First-principles data

Compound; Symmetry; System; Method; Remark; Result
Sr3Al2Si2; Immm; -; HSE06 + spin-orbit coupling; -; "conductivity-to-relaxation-time ratio (undoped, c direction, 300 K) 11 ×10¹⁸ per Ω m s; conductivity-to-relaxation-time ratio (undoped, c direction, 600 K) 11 ×10¹⁸ per Ω m s; conductivity-to-relaxation-time ratio (undoped, c direction, 900 K) 11 ×10¹⁸ per Ω m s"
Zr3IrGa5; P-62m; -; r²SCAN; -; "smallest gallium–gallium separation d_min 2.56 Å; minimum iridium–gallium bond distance d_min 2.61 Å; minimum zirconium–iridium bond distance d_min 2.74 Å"
AgPt₂Pd₈; C2/m; -; r²SCAN; -; "elastic tensor component C11 270 GPa; elastic tensor component C12 165 GPa; elastic tensor component C13 123 GPa; elastic tensor component C22 235 GPa; elastic tensor component C23 165 GPa; elastic tensor component C33 271 GPa"
Co2NiAl; P4/mmm; -; HSE; without LO-TO splitting; highest-frequency Γ mode without LO–TO splitting 337 1/cm
TlSbP₂S₆; P2₁; vacancy on the P sublattice, site at 0.19 0.29 0.33, multiplicity 2, Wyckoff letter a; HSE; From another starting structure this defect rearranged the whole cell, so a lower form exists, its energies are upper limits, and its levels may be wrong; "ε(3-/1-) − E_v 1.66 eV; E_c − ε(3-/1-) 0.97 eV"
ZnₓMg₁₋ₓS (x = 0.0625)/ZnSe interface grown on ZnSe(001); -; -; HSE06 + spin-orbit coupling; -; "E_c(ZnSe) - E_c(Zn₀.₀₆₂₅Mg₀.₉₃₇₅S) -0.505 eV; E_v(Zn₀.₀₆₂₅Mg₀.₉₃₇₅S) - E_v(ZnSe) -1.557 eV; calculated E_g(Zn₀.₀₆₂₅Mg₀.₉₃₇₅S) 4.385 eV; calculated E_g(ZnSe) 2.323 eV"
Cd₃MgTe₄; Amm2; Li-for-Cd substitution, at (0.5, 0.25, 0.25), Wyckoff 4e, for the growth condition that minimizes the defect's E_f; r2SCAN+rVV10 with HSE06 band edges; -; "E_f(q = +1, E_F = E_VBM) 1.26 eV; E_f(q = 0, E_F = E_VBM) 1.11 eV; E_f(q = -1, E_F = E_VBM) 1.18 eV"
KNa2RuCl6; R3; -; r2SCAN+rVV10 shifted to the HSE06 gap; -; "calculated absorption threshold measured from the band-gap energy 0.03 eV; direct absorption onset at α = 10 μm⁻¹ 4.50 eV; direct absorption coefficient at 589 nm 0.00 per μm; limiting efficiency of a 0.5-micrometre-thick solar cell based on the direct absorption spectrum 8.4 %"
CaLi₅F₇; Cmcm; -; HSE; -; calculated band-gap energy 9.32 eV
Pu₂BrCl₅; Pm; -; r2SCAN+rVV10; -; "m*_DOS (electrons) 21 m_0; CB effective density of states at 300 K 2.5e+21 cm^-3; energy distance to the next-lowest conduction band with the same spin orientation 0.01 eV; density-of-states mass m_d* for holes 23 m_0; VB effective density of states at 300 K 2.7e+21 cm^-3; valence-band separation E_v1 − E_v2 within the VBM spin channel 0.00 eV"
ZnNiIrTa; I4̄m2; Fe-for-Ir substitution, 1 in every 8 substituted; GGA-PBEsol; -; substitution energy 0.95 eV
Ca2Al2Se5; P-3m1; at 600 K; r2SCAN+rVV10; -; "third-order force as a percentage of the second-order force for classical thermal displacements 27; four-phonon scattering as a percentage of all scattering of heat-carrying phonons 15; percentage contribution of tunneling to thermal conductivity 4"
filled skutterudite Ru₄PrP₁₂; -; -; r²SCAN; -; N(E_F) 0.25 per eV per atom
GaMgF₅; P2₁2₁2₁; -; r²SCAN; -; "single-axis rms displacement u_rms (Mg, 0 K) 0.052 Å; single-axis rms displacement u_rms (Ga, 0 K) 0.038 Å; single-axis rms displacement u_rms (F, 0 K) 0.060 Å"
AcScTeO6; P312; +2% uniaxial strain along [0001]; PBEsol+D3(BJ); -; lowest Γ-point phonon frequency excluding acoustic modes (imaginary reported as negative) 91.65 1/cm
SnCrSe₄; C2/m; -; r2SCAN+rVV10; -; "elastic tensor component C11 43.5 GPa; elastic tensor component C12 29.5 GPa; elastic tensor component C13 21.9 GPa; elastic tensor component C22 81.7 GPa; elastic tensor component C23 35.2 GPa; elastic tensor component C33 105 GPa"